- I2Zn, 2D sheet: r2SCAN meta-GGA IP 6.35 eV